First-principles data

When a substitutional ruthenium impurity at the germanium site (RuGe) in a-GeO (atomic ratio Ge:O = 33.3:66.7) (mean across sites) is calculated with hybrid DFT (HSE06) (remark: this method failed its lab check; a learned potential made the glass; often metastable), the (1-/2-) thermodynamic transition level above the valence band edge is 5.69 eV and the (1-/2-) thermodynamic transition level below the conduction band edge is -0.46 eV. We ran hybrid DFT (HSE06) on nitrogen in an interstitial position (Nᵢ) in a-ZrSiO (atomic ratio Zr:Si:O = 16.7:16.7:66.7) (mean across sites) (remark: this method failed its lab check; a learned potential made the glass) and found that its (1+/0) thermodynamic transition level above the valence band edge is 2.45 eV, its donor ionization energy (1+/0) is 3.12 eV, its acceptor ionization energy (0/1-) is 2.91 eV, its (0/1-) thermodynamic transition level below the conduction band edge is 2.66 eV, its (1-/2-) thermodynamic transition level above the valence band edge is 3.96 eV and its (1-/2-) thermodynamic transition level below the conduction band edge is 1.60 eV.